Computed values

Within r2SCAN, PtAu5In2 [Pmm2] is found to have a total magnetic moment of 0.00 μB per formula unit.
Within r2SCAN, CuAs3 [Pmmn] is found to have a total magnetic moment of 0.00 μB per formula unit.
Within r2SCAN, YNiH3 [Cmcm] is found to have a total magnetic moment of 0.79 μB per formula unit.
monoclinic KNa2AgAu2Se3 [C2/m, #12] was studied in r²SCANh, where its total magnetic moment equals 0.00 μB per formula unit.
tetragonal K3MgCo2F9 [P4/mmm, #123] was studied in PBE+U, where its total magnetic moment equals 0.00 μB per formula unit.
Within SCAN+rVV10, cubic YTiBr6 [Fm-3m, #225] (remark: another spin order may be lower) is found to have a total magnetic moment of 1.00 μB per formula unit.
Within r2SCAN, orthorhombic BaCaEr6Co14Si14 [Pmma, #51] (remark: 4f moments left out) is found to have a total magnetic moment of 0.00 μB per formula unit.
Within r2SCAN, tetragonal Au4MnTe4 [I-42m, #121] (remark: another spin order may be lower) is found to have a total magnetic moment of 4.04 μB per formula unit.
Within PBE+U, monoclinic Cs5RbFe2O5 [Cm, #8] is found to have a total magnetic moment of 0.00 μB per formula unit.
Within PBE+U, hexagonal Mg2Gd3Tl2 [P63/mmc, #194] is found to have a total magnetic moment of 0.00 μB per formula unit.
Within r2SCAN, tetragonal CsNiF4 [P4/n, #85] is found to have a total magnetic moment of 1.00 μB per formula unit.
Within r²SCAN+rVV10, triclinic Gd6NiCl10 [P-1, #2] is found to have a total magnetic moment of 0.00 μB per formula unit.
tetragonal Sr8H8I5Br3 [P4mm, #99] was studied in r²SCAN+rVV10, where its total magnetic moment equals 0.00 μB per formula unit.
triclinic (C2H3NCl2)(C3N3Cl3)(Cl2) [P1, #1] was studied in r²SCAN+D4, where its total magnetic moment equals 0.00 μB per formula unit.
Within r2SCAN, cubic Re2FeSn [F-43m, #216] is found to have a total magnetic moment of 2.90 μB per formula unit.
monoclinic NaRh(SO4)2 [C2/m, #12] was studied in r²SCAN+rVV10, where its total magnetic moment equals 0.00 μB per formula unit.
monoclinic Zn3ZrO5 [Pc, #7] was studied in r2SCAN, where its total magnetic moment equals 0.00 μB per formula unit.
Within r2SCAN, Li4Pd2HF [P-3m1] is found to have a total magnetic moment of 0.00 μB per formula unit.
monoclinic Co2Pd2Pt3 [C2/m, #12] was studied in r2SCAN, where its total magnetic moment equals 5.83 μB per formula unit.
Within HSE06+D3, Mn2F3I [Cm] (remark: not the ground state) is found to have a total magnetic moment of 10.00 μB per formula unit.
Within PBEsol, orthorhombic Ta2WMo3P2 [Fmm2, #42] is found to have a total magnetic moment of 0.00 μB per formula unit.
tetragonal SrMnIrGe2 [I-4m2, #119] was studied in r2SCAN, where its total magnetic moment equals 0.00 μB per formula unit.
Within PBE, orthorhombic CsNaCr2S4 [Imma, #74] is found to have a total magnetic moment of 6.0 μB per formula unit.
Within r²SCAN+U, triclinic Sc7IrMo8O32 [P1, #1] (remark: the magnetic order is undecided) is found to have a total magnetic moment of 6.00 μB per formula unit.
RuTiAl [I4mm] was studied in r²SCAN-L (remark: another spin order may be lower), where its total magnetic moment equals 0.93 μB per formula unit.
Within r²SCAN+rVV10, monoclinic La2C2F [C2/m, #12] is found to have a total magnetic moment of 0.00 μB per formula unit.
Within PBEsol, rhombohedral LiFeHf2O6 [R3, #146] (remark: another spin order may be lower) is found to have a total magnetic moment of 5.0 μB per formula unit.
orthorhombic CaMg14NiO16 [Pmmm, #47] was studied in r²SCAN+U, where its total magnetic moment equals 0.00 μB per formula unit.
trigonal RbCoTc2O8 [P-3, #147] was studied in r²SCAN+U, where its total magnetic moment equals 2.00 μB per formula unit.
Within r2SCAN, tetragonal Zn2Al [I4/mmm, #139] is found to have a total magnetic moment of 0.00 μB per formula unit.
Within r2SCAN, monoclinic Cu2GeS3 [Cc, #9] is found to have a total magnetic moment of 0.00 μB per formula unit.
Within r2SCAN, tetragonal V4Ga2N [I41/amd, #141] is found to have a total magnetic moment of 2.41 μB per formula unit.